orthorhombic MgRa2P2 (Cmc2_1)
functional: r2SCAN+rVV10
conduction-band density-of-states effective mass: 0.22 m0
CB effective density of states at room temperature: 2.5e+18 cm^-3
E_CB2 − E_CB1: 0.49 eV
hole effective mass m_p*: 0.75 m0
hole DOS effective mass: 0.86 m0
effective density of states in the valence band at room temperature: 2e+19 cm^-3

monoclinic Bi3Sr6As (P2_1/c)
functional: r2SCAN+rVV10
conduction-band density-of-states effective mass: 0.13 m0
CB effective density of states at room temperature: 1.2e+18 cm^-3
E_CB2 − E_CB1: 0.53 eV
hole effective mass m_p*: 1.6 m0
hole DOS effective mass: 1.7 m0
effective density of states in the valence band at room temperature: 5.8e+19 cm^-3